Simulation summary

## BaMg<sub>2</sub>ZnGe (I4mm)
DFT (r2SCAN) results
mean Bader effective charge Q<sub>B</sub> of Ba: 1.19 e
mean Bader effective charge Q<sub>B</sub> of Mg: 1.33 e
mean Bader effective charge Q<sub>B</sub> of Zn: -1.60 e
mean Bader effective charge Q<sub>B</sub> of Ge: -2.26 e

## RbAuSe<sub>2</sub>O<sub>8</sub> (P-1)
hybrid DFT (HSE06) results
calculated min. direct gap: 3.768 eV

## ordered Ta<sub>0.75</sub>Nb<sub>0.25</sub> (P4/mmm)
DFT (r2SCAN) results
unit-cell edge length a: 4.681 Å
lattice constant c: 3.300 Å

## Ag<sub>8</sub>Cu(0001) surface (P-31m), thickness t = 6.9 Å
HSE03 results
remark: doubtful
DOS within ~0.2 eV of E<sub>F</sub>: 0.243 states/eV per atom

## Sr6Ag3AlSn2 (C2)
DFT (r2SCAN) results
density ρ: 4.636 g/cm3
avg. NN distance r<sub>NN</sub>: 3.089 Å
unit-cell edge length a: 10.79 Å
length of lattice vector b: 12.32 Å
lattice constant c: 6.581 Å
∠(a, c) of the conventional cell: 114.3 deg

## rock-salt BaTe (Fm-3m)
hybrid DFT (HSE06) results
calculated energy gap: 2.30 eV

## Y<sub>3</sub>CuO<sub>6</sub> (P-1)
DFT (r2SCAN) results
closest Cu–O contact distance: 1.83 Å
closest Y–O contact distance: 2.20 Å

## ordered Mg<sub>0.75</sub>Cd<sub>0.25</sub>S<sub>0.75</sub>Se<sub>0.25</sub> (Cm)
optB88-vdW results
harmonic mean of the directional hole effective masses: 0.607 m₀